Calculated properties

1. amorphous GeO2, C on Ge's site, mean over sites: HSE06 (remark: this method failed its lab check; a learned potential made the glass; often metastable) transition level above valence band (0/-1) 5.54 eV, transition level below conduction band (0/-1) -0.30 eV
2. La4Pd12Ag (Im-3m, no. 229): r²SCAN field gradient Vzz (La) -0.99 ×10²¹ V/m², field gradient's asymmetry (La) 0.00, quadrupole coupling size (La) 4.91 MHz, highest NQR line (La) 1.05 MHz, field gradient Vzz (Ag) 0.00 ×10²¹ V/m²